Calculated properties

According to DFT-r2SCAN, a neutral missing silicon atom in Ta3SiC2 (P6_3/mmc, no. 194) has a net magnetic moment of the vacancy supercell relative to the pristine supercell of 0.00 μ_B.

According to DFT-r2SCAN, a neutral Sc vacancy in PbSc2S4 (Pnma) has a net magnetic moment of the vacancy supercell relative to the pristine supercell of 0.00 μ_B.

At the DFT-r2SCAN level, a neutral N vacancy in Sr3BiN (P63/mmc) shows a net magnetic moment of the vacancy supercell relative to the pristine supercell of 0.00 μ_B.